crystal & symmetry & method & unit cell volume (20 atoms) [Å³] \\
\hline
BaSrCaWO6 & I-4 & DFT-PBEsol & 283.3 \\